compound	space group	case	functional	remark	result	measured
CaAu2Ge2	I4/mmm	Ge 3d5/2 XPS peak	HSE06	-	binding energy relative to the Fermi level 28.92 eV	-
Na2In2ZrS6	C2/m	-	r2SCAN	-	main component Vzz of the EFG tensor at Na -0.26 ×10²¹ V/m²; sodium electric field gradient (EFG) asymmetry parameter 0.06; magnitude of the Na quadrupole coupling constant 0.661 MHz; highest Na NQR frequency 0.331 MHz; main component Vzz of the EFG tensor at In 3.53 ×10²¹ V/m²; indium electric field gradient (EFG) asymmetry parameter 0.20	-
BiRhTe	P213	-	HSE06	-	computed minimum vertical gap between the valence and conduction bands 0.63 eV	-
La3MnGaS7	P63	at 600 K	r2SCAN	-	lattice thermal conductivity along the a axis within a single 100 nm grain 0.76 W m⁻¹ K⁻¹; single-grain lattice thermal conductivity κl (b axis, 100 nm grain) 0.76 W m⁻¹ K⁻¹; lattice contribution to the thermal conductivity along c within one grain of size 100 nm 1.1 W m⁻¹ K⁻¹	-
TaMo7	R-3m	-	EAM (force field)	without LO-TO splitting	top zone-centre optical mode 244 cm-1	-
Ni2Zn	Immm	-	r2SCAN	-	mass per unit volume 9.062 g cm⁻³; ⟨dNN⟩ 2.494 angstrom; lattice parameter a 2.536 angstrom; unit cell dimension b 3.495 angstrom; c-axis lattice parameter 7.557 angstrom; ⟨dNN⟩ (Zn site, 12-fold coordination) 2.511 angstrom	-
Cu2ZnSnSeS3	P1	-	r2SCAN	-	root-mean-square displacement of Cu along one axis at 0 K 0.053 angstrom; root-mean-square displacement of Zn along one axis at 0 K 0.048 angstrom; root-mean-square displacement of Sn along one axis at 0 K 0.038 angstrom; root-mean-square displacement of Se along one axis at 0 K 0.042 angstrom; root-mean-square displacement of S along one axis at 0 K 0.050 angstrom	-
C13H14BrNO2S2	P-1	-	r2SCAN+rVV10 shifted to the HSE06 gap	-	refractive index in the long-wavelength limit 1.85; electronic contribution to the dielectric constant 3.43; index of refraction at 589 nm 1.94; double refraction at long wavelengths 0.254; birefringence Δn at 589 nm 0.355; Abbe number (νd) 10	-
GaVO4	P2/c	-	r2SCAN	doubtful	direction-averaged hole mass mh (harmonic mean) 1.110 m_e	-
CsBC2O6	I-42d	-	G0W0@r2SCAN	-	computed smallest vertical QP gap minus fundamental QP gap (G₀W₀ without e–h interaction) 0.00 eV	-
Pt3Sn	P-6m2	-	r2SCAN	-	mass per unit volume 17.89 g cm⁻³; energy relative to the most stable decomposition products 54 meV per atom; cohesive energy per atom 5.41 eV/atom; D(EF) 0.39 per eV per atom	-
RbZn2SbH2	Cmcm	-	r2SCAN	-	energy above the convex hull 34 meV per atom; cohesive energy per atom 2.04 eV/atom; mass per unit volume 4.08 g cm⁻³; ΔHf (incl. SOC) -0.221 eV/atom	-
Ca6Al2N	I4/mmm	-	r2SCAN	-	CIELAB lightness L* 75; CIELAB a* (+ red, − green) 2; CIELAB yellow-blue coordinate b* 6; chroma C* 7	-
IrOs2O6	P42/mnm	-	r2SCAN, intrinsic part, bands filled at 300 K	-	σSH (r2SCAN) -248 ħ/e S/cm; unconventional spin Hall conductivity (r²SCAN, spin polarisation along the spin flow) 31 ħ/e S/cm	-
Cu6AuGa2	Immm	-	r2SCAN	-	atomic volume 13.4 Å3/atom	-
cubic Laves phase YAl2	-	-	rev-vdW-DF2	-	B0 82 GPa	bulk modulus 80 GPa
Ba3Au3Sn8	C2/m	-	r2SCAN	-	5d-projected local density of states at the Fermi level per eV per barium atom 0.28; 5d-projected local density of states at the Fermi level per eV per gold atom 0.072; 5s-projected local density of states at the Fermi level per eV per tin atom 0.028; 5p-projected local density of states at the Fermi level per eV per tin atom 0.32	-
Y4PtCu3	Pmm2	-	r2SCAN	-	E_form -0.53 eV/atom	-
HfCrRuAl	F-43m	+1.6% biaxial strain in the (111) plane	PBEsol+DMFT	-	long-time d-shell moment in the paramagnet (maximum over sites) 3.136 Bohr magnetons; largest unscreened (instantaneous) d-shell local moment 3.422 Bohr magnetons	-
Sc5TiNi6	Immm	-	r2SCAN	metallic, and in good metals electrons carry most of the heat	K/μ 2.73; longitudinal speed of sound 5.62 km/s; transverse sound velocity 2.78 km/s; average sound velocity 3.13 km/s; Debye temperature 375 K; κph,min 1.0 W m⁻¹ K⁻¹	-
Y2CoGa8	P4/mmm	-	r2SCAN	-	σ_abs/V for a small spherical nanoparticle in water at λ = 400–700 nm 11 μm²/μm³; σ_abs/V for a small spherical nanoparticle in water at λ = 700–1350 nm 3.8 μm²/μm³	-
VRh2Cu	P4/mmm	-	r2SCAN	-	σ_abs/V for a small spherical nanoparticle in water at λ = 400–700 nm 7.5 μm²/μm³; σ_abs/V for a small spherical nanoparticle in water at λ = 700–1350 nm 2.3 μm²/μm³	-
K2MoF6	P-3m1	-	r2SCAN+U	-	atomic volume 15.1 Å3/atom	-
Mn2TiS4	Cm	at 300 K	r2SCAN	-	wavenumber below which modes carry 50% of the heat in a polycrystal with 100 nm grains 63 cm-1; wavenumber below which modes carry 90% of the heat in a polycrystal with 100 nm grains 157 cm-1	-